Calculated properties

Crystal  Space group  Theory  Remark  Result
orthorhombic YMnIr  Imma, No. 74  r²SCAN+rVV10  -  cell volume V (Z = 4) 212.8 Å³
Sr₂MnSi₂O₇ melilite  -  PBE+U  -  volume of the unit cell 354.0 Å³; number of atoms in the cell 24
triclinic MgVO(PO₄)  P-1, No. 2  r²SCAN+U  -  unit cell volume (Z = 2) 178.4 Å³
triclinic K₂V₄O₁₀(TeO₃)  P1, No. 1  HSEsol  -  conventional cell volume 361.8 Å³; number of atoms in the cell 20
rhombohedral LaGaO₃  -  r²SCANh  -  cell volume V (hexagonal axes, 30 atoms) 351.0 Å³
cubic Li₃Bi₃Te₂O₁₂  Ia-3d, No. 230  DFT-PBEsol  -  cell volume V 1987 Å³; number of formula units Z 8; volume per atom 12.42 Å³
tetragonal Cs₈Te  I4/m, No. 87  DFT-r2SCAN  -  cell volume 1835 Å³; number of formula units Z 2
tetragonal ordered Cs₀.₅K₀.₅Au  P4/mmm, No. 123  MS2  -  cell volume 139.1 Å³; number of atoms in the cell 4; volume per atom 34.78 Å³
triclinic Bi₃HfZrTa₁₁O₃₆  P1, No. 1  r²SCANh  -  unit-cell volume (Z = 1) 654.7 Å³
tetragonal Sr₂Ca₂Sb₂Te  I4/mmm, No. 139  PET-OMAD-S (machine-learned potential)  -  conventional cell volume (14 atoms) 526.9 Å³
rhombohedral Na₂TaNbO₆  R3, No. 146  SevenNet-0 (machine-learned potential)  -  conventional cell volume (hexagonal axes) 371.7 Å³; number of formula units Z 3
C20H18N2O2S2  P-1  r²SCAN+rVV10  -  cell volume V (44 atoms) 407.9 Å³
trigonal V₆CN₅  P-3m1, No. 164  DFT-HSE06  -  unit cell volume 102.1 Å³; number of atoms in the cell 12; volume per atom 8.510 Å³
MgMnGe2O6  P21/c  r²SCAN+U  -  unit cell volume 474.0 Å³; number of formula units Z 4
tetragonal LiO₄I  I4₁/a, No. 88  DFT-PBE  doubtful  unit cell volume (24 atoms) 358.6 Å³; volume per atom 14.94 Å³
Zr3V2Sn3C  P63/mcm  DFT-r2SCAN  -  unit cell volume 320.9 Å³; number of atoms in the cell 18
tetragonal Rb₂AuI  P4/mmm, No. 123  WC  -  volume of the unit cell (Z = 1) 149.4 Å³
tetragonal NaFeN  P4/nmm, No. 129  r²SCAN+rVV10  -  unit cell volume (Z = 2) 95.22 Å³
Ti6TaMoGe4  C2/m  HSE12s+SOC  -  cell volume V 374.5 Å³; number of atoms in the cell 24
orthorhombic Ca₄N₂Se  Cmcm, No. 63  DFT-r2SCAN  -  unit cell volume (Z = 4) 552.2 Å³
tetragonal ordered Mg₀.₆Hg₀.₄Se  I-4m2, No. 119  DFT-r2SCAN  -  conventional cell volume 549.4 Å³; number of atoms in the cell 20
hexagonal Li₂Sb  P-62c, No. 190  DFT-r2SCAN  -  cell volume 356.9 Å³; number of atoms in the cell 18
orthorhombic Rh₃Pd₃Zn₃In₂Ga  Cmm2, No. 35  PET-OMat-S (machine-learned potential)  -  volume of the unit cell 367.0 Å³; number of formula units Z 2
double perovskite Ba2ScNbO6  Fm-3m  DFT-PBE  -  conventional cell volume 569.5 Å³; number of atoms in the cell 40